DFT results

| compound | symmetry | system | method | remark | result |
|---|---|---|---|---|---|
| Rb2AgAs3Se6 | P2_1/c | missing Ag atom (v(Ag)) | r2SCAN+rVV10 with HSE06 band edges | further charges may be stable | N_unpaired (q = 0) 1; N_unpaired (q = -1) 0.00 |
| Li3Ba2CdBi4 | P-4m2 | - | r2SCAN+rVV10 | - | Ba-site Vzz 2.56 ×10²¹ V/m²; quadrupole asymmetry parameter for barium 0.93; magnitude of the Ba quadrupole coupling constant 14.6 MHz; highest Ba NQR frequency 8.29 MHz; Cd-site Vzz 0.29 ×10²¹ V/m²; quadrupole asymmetry parameter for cadmium 0.00 |